Computed values

Q: What does r²SCAN+rVV10 with HSE06 band edges give for the Cs$_{2}$TeCl$_{6}$ (100)/Cu$_{2}$ZnSnS$_{4}$ (001) heterointerface?
A: The VBM of Cs$_{2}$TeCl$_{6}$ relative to Cu$_{2}$ZnSnS$_{4}$ is -1.87 eV and the CBM of Cs$_{2}$TeCl$_{6}$ relative to Cu$_{2}$ZnSnS$_{4}$ is -0.00907 eV.